| Formula | Method | Unit-cell volume [Å³] | Number of atoms in the cell |
|---|---|---|---|
| AlB2-type uranium diboride | SCAN | 31.98 | 3 |